r²SCAN predicts that Ca9Sb2(BO3)3As in P63/mmc has a volume of the conventional unit cell (48 atoms) of 853.0 Å³.

GGA-PBEsol predicts that Pt6InSn in #123 has a volume of the conventional unit cell (Z = 1) of 127.8 Å³ and a volume per atom of 15.97 Å³.

r2SCAN+rVV10 predicts that TaHTeSe in #160 has a volume of the conventional unit cell (hexagonal axes) of 225.1 Å³ and a number of atoms in the cell of 12.

r²SCAN gives Ba3ZnAs2O in #123 a volume of the conventional unit cell (Z = 1) of 233.0 Å³ and a volume per atom of 33.28 Å³.

PBE+D3 gives fluorite cadmium(II) fluoride in #225 a volume of the conventional unit cell of 163.2 Å³, a number of formula units Z of 4 and a volume per atom of 13.60 Å³.

r2SCAN+rVV10 predicts that Hf2CrCd in P4/mmm has a volume of the conventional unit cell (4 atoms) of 74.33 Å³.

r²SCAN gives ZnIn4Sb4S in #160 a volume of the conventional unit cell (hexagonal axes) of 972.3 Å³, a number of formula units Z of 3 and a volume per atom of 32.41 Å³.

HISS predicts that Hf2Ge2SeS in #99 has a volume of the conventional unit cell of 107.2 Å³ and a number of formula units Z of 1.

r²SCAN predicts that ScWGe2 in #65 has a volume of the conventional unit cell (Z = 12) of 829.0 Å³.

r²SCAN predicts that tantalum dioxide in #88 has a volume of the conventional unit cell (Z = 32) of 1124 Å³.

HSE06+D3 gives C4H9NO4Se in #7 a volume of the conventional unit cell (38 atoms) of 374.8 Å³ and a volume per atom of 9.864 Å³.

r2SCAN+rVV10 predicts that C15H12ClN3O5 in #4 has a volume of the conventional unit cell (72 atoms) of 705.6 Å³.

HSE predicts that Ag2HgSnSeS3 in #1 has a volume of the conventional unit cell (Z = 1) of 206.2 Å³.

r2SCAN+rVV10 gives GaAlAs2 in P3m1 a volume of the conventional unit cell of 90.52 Å³ and a number of atoms in the cell of 4.

GGA-PBEsol predicts that CuCdAlS3 in #8 has a volume of the conventional unit cell of 240.5 Å³ and a number of formula units Z of 2.

GGA-PBEsol predicts that Cs2CdPbI6 in #225 has a volume of the conventional unit cell of 1784 Å³ and a number of atoms in the cell of 40.

GGA-PBE gives gamma-TiFeH2 in #65 (remark: doubtful) a volume of the conventional unit cell of 119.9 Å³ and a number of formula units Z of 4.

r2SCAN+rVV10 predicts that Ag2Au3Zn in #123 has a volume of the conventional unit cell of 98.92 Å³, a number of formula units Z of 1 and a volume per atom of 16.49 Å³.

LDA predicts that θ-aluminium oxide in #12 has a volume of the conventional unit cell (Z = 4) of 185.3 Å³ and a volume per atom of 9.265 Å³.

r2SCAN+rVV10 predicts that OF2 in Aea2 has a volume of the conventional unit cell (12 atoms) of 166.3 Å³ and a volume per atom of 13.86 Å³.

MACE-MPA-0 (machine-learned potential) predicts that PdNi2Tl in #123 has a volume of the conventional unit cell (Z = 1) of 59.43 Å³.

r2SCAN+U predicts that Cs4FeO3 in #2 has a volume of the conventional unit cell of 428.3 Å³, a number of formula units Z of 2 and a volume per atom of 26.77 Å³.

r2SCAN+rVV10 gives Sc4Se5 in #12 a volume of the conventional unit cell of 787.3 Å³ and a number of atoms in the cell of 36.

r²SCAN predicts that HZnOF in #62 has a volume of the conventional unit cell of 149.3 Å³ and a number of formula units Z of 4.